Computed values

At the DFT (PBE) level, AuCu3-type Pt3Pu shows a unit cell volume (4 atoms) of 72.00 Å³. According to GFN1-xTB (tight binding), SiGe5 (space group I-4m2) has a unit cell volume of 287.4 Å³ and a number of formula units Z of 2. According to WC, Cd3MgS4 (space group Amm2) has a unit cell volume of 391.3 Å³ and a number of formula units Z of 2. At the SevenNet-0 (machine-learned potential) level, WTiHfC2 (space group R3m) shows a unit cell volume (hexagonal axes) of 191.7 Å³ and a number of atoms in the cell of 15. At the DFT (r2SCAN) level, PtLi3NaO4 (space group Cm) shows a unit cell volume of 203.8 Å³ and a number of formula units Z of 2. According to rMS-RPBEl, GaCu2CaSi (space group I4mm) has a unit cell volume of 171.9 Å³ and a number of formula units Z of 2. According to DFT (r2SCAN), TaInO3 (space group Fd-3m) has a unit cell volume of 1185 Å³ and a number of atoms in the cell of 80. At the DFT (r2SCAN) level, WZrN2 (space group C2/m) shows a unit cell volume (Z = 4) of 177.1 Å³ and a volume per atom of 11.07 Å³. According to WC, AlRh3La2 (space group R-3m) has a unit cell volume (hexagonal axes, Z = 3) of 338.9 Å³ and a volume per atom of 18.83 Å³. At the DFT (r2SCAN) level, Hf3PbN2 (space group P6_3/mmc) shows a unit cell volume (12 atoms) of 183.1 Å³. At the PET-OMat-S (machine-learned potential) level, TaCo2 (space group Cmmm) shows a unit cell volume of 153.1 Å³, a number of atoms in the cell of 12 and a volume per atom of 12.76 Å³. At the DFT (PBEsol) level, cubic MnCsF3 (space group Pm-3m) shows a unit cell volume (5 atoms) of 78.66 Å³.